Computed values

Ta2AlLi7O10 (P-1) / r2SCAN / total spin moment 0.00 μB per formula unit
CrGdGe3 (P63/mmc) / PBE+U (remark: other calculations of this phase find no net moment) / total spin moment 5.72 μB per formula unit
Ta2TiY2PbO12 (P-1) / r2SCAN / total spin moment 0.00 μB per formula unit
SBrF8As (P21) / r2SCAN+D4 / total spin moment 0.00 μB per formula unit
NaSbF6 (Fm-3m) / r2SCAN / total spin moment 0.00 μB per formula unit
Ni3ZnC (Pm-3m) / PBEsol / total spin moment 0.00 μB per formula unit
BiSI (P-3m1) / rev-vdW-DF2 / total spin moment 0.00 μB per formula unit
PdCo2Ni (P3m1) / PBEsol (remark: another spin order may be lower) / total spin moment 4.34 μB per formula unit
Au4CoRu4 (I4/mmm) / HISS (remark: another spin order may be lower) / total spin moment 10.84 μB per formula unit
Sn4B2O11 (P2/c) / r2SCAN / total spin moment 0.00 μB per formula unit
Ir8Mn (I4/mmm) / r2SCAN / total spin moment 1.20 μB per formula unit
alpha-SrCN2 (Pnma) / r2SCAN / total spin moment 0.00 μB per formula unit
Mn2Tl2O7 (Fd-3m) / r2SCAN+U / total spin moment 6.00 μB per formula unit
CoVO3 (R-3) / r2SCAN (remark: other calculations of this phase find no net moment) / total spin moment 4.0 μB per formula unit
C14 Laves phase Tc2Sc / PBE / total spin moment 0.00 μB per formula unit
Zn2Ni6B (Fm-3m) / r2SCAN / total spin moment 0.49 μB per formula unit
In2AlP3 (Cc) / HSE06 / total spin moment 0.00 μB per formula unit
TaCa6O8 (Fm-3m) / r2SCAN / total spin moment 0.24 μB per formula unit
W2HgSe2S2 (P63/mmc) / r2SCAN / total spin moment 0.00 μB per formula unit
WCu3KS4 (P21) / r2SCAN / total spin moment 0.00 μB per formula unit
Sn2Te5 (R3m) / rev-vdW-DF2 / total spin moment 0.00 μB per formula unit
NaMnAs (P4/nmm) / r2SCAN+rVV10 / total spin moment 0.00 μB per formula unit
SnCoO3 (R-3) / PBEsol (remark: other calculations of this phase find no net moment) / total spin moment 3.00 μB per formula unit
RuI3 (P-31m) / r2SCAN-L (remark: another spin order may be lower) / total spin moment 0.97 μB per formula unit